Simulation summary

formula, symmetry, method, result
SrMg5O6, C2/m, SevenNet-l3i5+D3(BJ) (machine-learned potential), volume of the conventional unit cell (Z = 2) 256.9 Å³
Cu3ScAl2Se6, C2, rVV10, unit cell volume 544.3 Å³; number of atoms in the cell 24
Pb2CdSnTe4, "P2/m, monoclinic", LAK, unit-cell volume 279.1 Å³; number of formula units Z 1; volume per atom 34.89 Å³
Na2YScSe4, "P2/m, monoclinic", DFT-PBEsol, unit cell volume 189.8 Å³; number of atoms in the cell 8; volume per atom 23.73 Å³